Calculated properties

strontium stannate (001)/praseodymium oxysulfide (01-11) heterointerface
functional: r2SCAN+rVV10 with HSE06 band edges
remark: 4f levels left out
valence-band offset (SrSnO₃ minus Pr₂O₂S): -1.88 eV
conduction-band offset (SrSnO₃ minus Pr₂O₂S): -2.18 eV

cubic FeGa (space group #221)
functional: PBEsol
total magnetic moment per atom: 0.34 Bohr magnetons per atom